DFT results

When CeCoAl4 in Pmma is calculated with PBEsol, harmonic, at constant volume, the PBEsol harmonic phonon heat capacity C_V at 298 K is 133.8 J/(mol K).

When Y₆Co₂Sn in Immm is calculated with r2SCAN, the energy above hull (E_hull) is 33 meV atom⁻¹, the atomization energy per atom is 4.44 eV/atom, the electronic DOS g(E_F) is 0.54 per eV per atom, the bare Sommerfeld coefficient is 11.52 mJ/(mol K²), the density is 5.51 g/cc and the ΔE_f with SOC is -0.286 eV/atom.

We ran PBEsol+DMFT on Ni₂AuAgSn₄ in P2/m and found that its electronic specific heat coefficient C_el/T is 9.832 mJ/(mol K²).

We ran r2SCAN on TiCr2Si6 in C222 and found that its energy above hull (E_hull) is 73 meV atom⁻¹, its atomization energy per atom is 4.69 eV/atom, its electronic DOS g(E_F) is 0.25 per eV per atom, its bare Sommerfeld coefficient is 5.40 mJ/(mol K²) and its density is 4.75 g/cc.

We ran r2SCAN on Zr₃Zn₃C in Fd-3m and found that its vibrational entropy S_vib at T = 50 K is 14.7 J/(mol K), its vibrational entropy S_vib at T = 100 K is 63.0 J/(mol K), its vibrational entropy S_vib at T = 200 K is 149.1 J/(mol K), its vibrational entropy S_vib at T = 298 K is 209.3 J/(mol K), its vibrational entropy S_vib at T = 600 K is 324.8 J/(mol K) and its vibrational entropy S_vib at T = 1000 K is 412.3 J/(mol K).

When Y₄PSe₂S in P2/m is calculated with r2SCAN, the energy above hull (E_hull) is 0.0 meV atom⁻¹, the atomization energy per atom is 5.59 eV/atom, the electronic DOS g(E_F) is 0.36 per eV per atom, the bare Sommerfeld coefficient is 6.80 mJ/(mol K²) and the density is 5.20 g/cc.

We ran r2SCAN, harmonic on TiFeSb in F-43m and found that its high-to-low edge ratio of the lowest-lying vibrational band gap at the r2SCAN level (1 if no gap opens) is 1.06, its r2SCAN ZPE is 34.2 meV atom⁻¹ and its vib. entropy (298 K, r2SCAN) is 91.5 J/(mol K).

When Zr₃Fe₂Pd₂As₄ in Pm is calculated with r2SCAN, the energy above hull (E_hull) is 59 meV atom⁻¹, the atomization energy per atom is 4.97 eV/atom, the electronic DOS g(E_F) is 0.17 per eV per atom, the bare Sommerfeld coefficient is 4.5 mJ/(mol K²) and the density is 7.70 g/cc.

When FeTi₃Te₆ in R-3 is calculated with r2SCAN, the energy above hull (E_hull) is 62 meV atom⁻¹, the atomization energy per atom is 3.92 eV/atom, the electronic DOS g(E_F) is 0.37 per eV per atom, the bare Sommerfeld coefficient is 8.6 mJ/(mol K²), the density is 6.32 g/cc and the ΔE_f with SOC is -0.676 eV/atom.

We ran r2SCAN on Cr₂Pt₅Al in Pbam and found that its energy above hull (E_hull) is 25 meV atom⁻¹, its atomization energy per atom is 5.46 eV/atom, its electronic DOS g(E_F) is 0.62 per eV per atom, its bare Sommerfeld coefficient is 11.68 mJ/(mol K²), its density is 15.64 g/cc and its ΔE_f with SOC is -0.564 eV/atom.

When CsLi₂BS₃ in Pnma is calculated with r2SCAN, the vibrational entropy S_vib at T = 50 K is 35.0 J/(mol K), the vibrational entropy S_vib at T = 100 K is 78.4 J/(mol K), the vibrational entropy S_vib at T = 200 K is 148.4 J/(mol K), the vibrational entropy S_vib at T = 298 K is 201.6 J/(mol K), the vibrational entropy S_vib at T = 600 K is 310.1 J/(mol K) and the vibrational entropy S_vib at T = 1000 K is 396.2 J/(mol K).

We ran r2SCAN+rVV10 on CaAl₂Te₄ in P4/nbm and found that its vibrational entropy S_vib at T = 50 K is 46.2 J/(mol K), its vibrational entropy S_vib at T = 100 K is 114.1 J/(mol K), its vibrational entropy S_vib at T = 200 K is 210.0 J/(mol K), its vibrational entropy S_vib at T = 298 K is 273.7 J/(mol K), its vibrational entropy S_vib at T = 600 K is 391.3 J/(mol K) and its vibrational entropy S_vib at T = 1000 K is 479.5 J/(mol K).

When SrRhGa in P4/nmm (-1.5% (001) biaxial strain) is calculated with PBEsol+DMFT, the electronic specific heat coefficient C_el/T is 1.989 mJ/(mol K²).

We ran r2SCAN on Ti4Mn2Zn3C3 in C2/c and found that its energy above hull (E_hull) is 148 meV atom⁻¹, its atomization energy per atom is 4.83 eV/atom, its electronic DOS g(E_F) is 0.36 per eV per atom, its bare Sommerfeld coefficient is 10.3 mJ/(mol K²) and its density is 5.74 g/cc.

We ran r2SCAN on ZrTi₂Al in Amm2 and found that its energy above hull (E_hull) is 49 meV atom⁻¹, its atomization energy per atom is 4.91 eV/atom, its electronic DOS g(E_F) is 0.55 per eV per atom, its bare Sommerfeld coefficient is 5.16 mJ/(mol K²) and its density is 4.88 g/cc.

When Cu₅Sn₄ alloyed with Ni at 3 of 15 Cu positions is calculated with r2SCAN, the volume change on formation from the elements is -7.75 %, the heat of formation (ΔH_form) is -0.0973 eV/atom and the energy relative to competing phases is -0.0022 eV/atom.

When ScPt7Ge2 in I4/mmm is calculated with r2SCAN, the energy above hull (E_hull) is 14 meV atom⁻¹, the atomization energy per atom is 5.88 eV/atom, the electronic DOS g(E_F) is 0.27 per eV per atom, the bare Sommerfeld coefficient is 6.4 mJ/(mol K²), the density is 15.89 g/cc and the ΔE_f with SOC is -0.682 eV/atom.

When Pd₅SiSb in P4/mmm is calculated with r2SCAN, the energy above hull (E_hull) is 3 meV atom⁻¹, the atomization energy per atom is 4.50 eV/atom, the electronic DOS g(E_F) is 0.35 per eV per atom, the bare Sommerfeld coefficient is 5.81 mJ/(mol K²), the density is 10.25 g/cc and the ΔE_f with SOC is -0.537 eV/atom.

When Hf₃AsP₂ in P6₃/mmc is calculated with r2SCAN, the energy above hull (E_hull) is 53 meV atom⁻¹, the atomization energy per atom is 6.12 eV/atom, the electronic DOS g(E_F) is 0.40 per eV per atom, the bare Sommerfeld coefficient is 5.64 mJ/(mol K²), the density is 10.09 g/cc and the ΔE_f with SOC is -1.324 eV/atom.

When Ca₆InAl₂ in Immm is calculated with r2SCAN, the energy above hull (E_hull) is 49 meV atom⁻¹, the atomization energy per atom is 2.71 eV/atom, the electronic DOS g(E_F) is 0.61 per eV per atom, the bare Sommerfeld coefficient is 12.87 mJ/(mol K²) and the density is 2.34 g/cc.

We ran a learned potential, harmonic, at constant volume, without any electrons' part, on a structure that the potential relaxed and DFT didn't on HfZnSi₂ in P4/nmm and found that its MLIP harmonic C_V(298 K) is 90.4 J/(mol K).

When Si-Ca-O-N glass (cation ratio Si:Ca = 53:47, N/(N+O) = 0.16) is calculated with r2SCAN+rVV10 (remark: a learned potential made the glass), the vibrational entropy S_vib at room temperature is 1.98 k_B per atom and the ZPE is 86.7 meV atom⁻¹.

We ran r2SCAN+rVV10 on Cs₂PaI₈ in C2/m and found that its energy above hull (E_hull) is 103 meV atom⁻¹, its atomization energy per atom is 2.98 eV/atom, its electronic DOS g(E_F) is 0.20 per eV per atom, its bare Sommerfeld coefficient is 5.2 mJ/(mol K²), its density is 4.17 g/cc and its ΔE_f with SOC is -1.157 eV/atom.

We ran r2SCAN on ScMn₁₁B in P1 and found that its energy above hull (E_hull) is 128 meV atom⁻¹, its atomization energy per atom is 3.51 eV/atom, its electronic DOS g(E_F) is 0.55 per eV per atom, its bare Sommerfeld coefficient is 16.8 mJ/(mol K²) and its density is 6.02 g/cc.

When TiMoGe₂ in Imm2 is calculated with PBEsol+DMFT, the electronic specific heat coefficient C_el/T is 7.024 mJ/(mol K²).

When Si₀.₆₂Ba₀.₃₈Ox glass is calculated with r2SCAN+rVV10 (remark: a learned potential made the glass), the vibrational entropy S_vib at room temperature is 2.39 k_B per atom and the ZPE is 84.9 meV atom⁻¹.

When MnFe₄Co₃ in Pmm2 is calculated with PBEsol+DMFT, the electronic specific heat coefficient C_el/T is 70.048 mJ/(mol K²).

We ran PBEsol+DMFT on Co4Cu3 in I4/mmm and found that its electronic specific heat coefficient C_el/T is 126.14 mJ/(mol K²).

We ran PBEsol+DMFT on NaFeP in P4/nmm and found that its electronic specific heat coefficient C_el/T is 3.591 mJ/(mol K²).

We ran r2SCAN+rVV10 on La₈CSe₄S₃ in R-3m and found that its energy above hull (E_hull) is 0.0 meV atom⁻¹, its atomization energy per atom is 5.96 eV/atom, its electronic DOS g(E_F) is 0.44 per eV per atom, its bare Sommerfeld coefficient is 16.6 mJ/(mol K²) and its density is 6.07 g/cc.

We ran PBEsol+DMFT on D019 WCo₃ (-2% (0001) biaxial strain) and found that its electronic specific heat coefficient C_el/T is 18.132 mJ/(mol K²).

When SnS2 in I-42d is calculated with a learned potential, harmonic, at constant volume, without any electrons' part, on a structure that the potential relaxed and DFT didn't, the MLIP harmonic C_V(298 K) is 66.9 J/(mol K). As measured, SnS2 (P-3m1) has a heat capacity of 70.12 J/(mol K) (298 K).